First-principles data

trigonal ordered Sr2Au2As0.5P0.5Bi (P3m1) by SevenNet-0 (machine-learned potential) (remark: doubtful) => unit cell volume (12 atoms) 339.0 Å³
hexagonal Mo2AsP (P-6m2) by PBEsol => unit cell volume 59.72 Å³, number of formula units Z 1
AuCuIn2Bi4 (P3m1) by PET-MAD-S 1.6 (machine-learned potential) => unit cell volume 219.0 Å³, number of formula units Z 1, volume per atom 27.37 Å³
trigonal CTe2 (P-3m1) by SCAN+rVV10 => unit cell volume (3 atoms) 62.45 Å³